r²SCAN+rVV10 run on KZnAs in P6̄m2 finished: highest phonon frequency ω_max = 274 cm-1, highest longitudinal-optic mode frequency at the Brillouin zone centre = 274 cm-1, phonon band center = 137 cm-1, Debye characteristic temperature from the first moment of the phonon spectrum = 263 K, width of the widest forbidden frequency range between phonon bands = 8 cm-1, ZPVE = 25.5 meV atom⁻¹
r²SCAN with HSE06 band edges run on CuPt-ordered Ga₀.₅Al₀.₅As, point defect V_As, site 3a at 0 0 0.62 (remark: further charges may be stable) finished: spectral width of the emission at T = 300 K (e⁻ capture, initial q = +1) = 0.37 eV
r²SCAN+rVV10 with HSE06 band edges run on ordered In₀.₅Al₀.₅Sb in I4̄2d, point defect Alᵢ finished: ε(+/0) − Ev = 1.32 eV, Ec − ε(+/0) = 0.01 eV
r2SCAN meta-GGA run on Sc₂Pd₈Si in Immm finished: average volume per atom = 15.8 A^3/atom